diamond-cubic C, Br hopping between interstitial positions, 1- charge state
functional: RPA+ on r2SCAN's orbitals
remark: r2SCAN's barrier changed by +0.36 eV from the smaller supercell to the larger, so it may not be converged in the cell's size; r2SCAN's own value at that k-point differs by 0.74 eV from that with the cell's usual sampling, so the defect's levels disperse or its state differs; not checked against measurements
migration barrier (in all three dimensions): 5.47 eV

α-C2Ce, C hopping between interstitial positions, path: the easiest
functional: r2SCAN on a learned potential's paths
migration barrier: 0.37 eV